Calculated properties

At the DFT-r2SCAN level, ordered Zr₀.₇₅Ti₀.₂₅Se (Fdd2) ((100) in-plane biaxial strain of -0.8%) shows a longest Se bond length in the first coordination shell of 2.770 Å and an ε_⊥ (normal to the (100) plane) of 0.937 %. According to rVV10, WZnSe₄ (C2/c) (under an applied pressure of 3 GPa) has a longest Se bond length in the first coordination shell of 2.737 Å and a ΔV/V of -9.075 %. At the r2SCAN+D3(BJ) level, GeAsSe (Pnna) ((001) in-plane biaxial strain of -1.5%) shows a longest Se bond length in the first coordination shell of 2.370 Å and an ε_⊥ (normal to the (001) plane) of 1.336 %.